Computed values

formula  functional  remark  Ev(film) - Ev(substrate) [eV]  Ec(film) - Ec(substrate) [eV]
film of Ge(111) [Fd-3m] on Li2ZrF6(10-10) [P-31m]  r²SCAN+rVV10 with HSE06 band edges  -  5.93  -2.39
P-3m1 CaCd2As2(10-11) on I4/mmm Ba2ZrO4(001)  r²SCAN+rVV10 with HSE06 band edges  -  3.51  -0.20
Pnma LaRhO3(110) on P63/mmc WSe2(0001)  r²SCAN+rVV10 with HSE06 band edges  -  0.13  0.86
Fm-3m CdO(100) on P4/nmm SnO(001)  r²SCAN+rVV10 with HSE06 band edges  -  -0.93  -0.29
Pa-3 RuTe2(110) on P21/m ZrSe3(001)  r²SCAN+rVV10 with HSE06 band edges  -  -0.501  -0.747
film of Xe(111) [Fm-3m] on Sb2Te3(0001) [R-3m]  r²SCAN+rVV10 with HSE06 band edges  -  -3.29  3.46
film of AlP(110) [F-43m] on CuAlS2(110) [I-42d], fit 3  r²SCAN+rVV10 with HSE06 band edges  this method missed its lab check  0.31  -0.56
Pnma YF3(010) on Pn-3m SiC2N4(100)  r²SCAN+rVV10 with HSE06 band edges  -  -3.90  0.848
film of CaTiO3(010) [Pnma] on Ca2Ta2O7(100) [Fd-3m], fit 2  r²SCAN+rVV10 with HSE06 band edges  -  -1.91  -1.69
R-3m RbTbSe2(10-14) on P21/c La2SiO5(100)  r²SCAN+rVV10 with HSE06 band edges  4f levels left out  2.00  -1.70
film of InGaAs2(100) [P-4m2] [zincblende (110)] on AlWO4(20-1) [C2/m]  r²SCAN+rVV10 with HSE06 band edges  -  1.99  0.221
film of Ca4Sb2O(001) [I4/mmm] on ZnO(10-10) [P63mc]  r²SCAN+rVV10 with HSE06 band edges  -  2.54  1.38